{"formula": "RbK2US4", "sg": "P2/m, #10", "xc": "r2SCAN+rVV10 shifted to the HSE06 gap", "theoretical onset above band gap [eV]": 0.49, "onset of direct absorption at 10 per μm [eV]": 3.31, "direct absorption at 589 nm [per μm]": 0.00, "efficiency of an ideal solar cell 0.5 μm thick by direct absorption [%]": 6.9}
{"formula": "Tl4WF6", "sg": "P4/mnc, #128", "xc": "r2SCAN+U", "net moment [μB per atom]": 0.28}
{"formula": "Ba6HfO8", "sg": "Fm-3m, #225", "xc": "DFT (r2SCAN)", "volume [Å³ per atom]": 20.8}
{"formula": "V2GaC(10-10)/ScNiSb(110) interface", "xc": "r2SCAN+rVV10 with HSE06 band edges", "remark": "this method failed a lab check: a barrier's change between two metals on one substrate", "electron barrier [eV]": 0.26, "hole barrier [eV]": 0.10}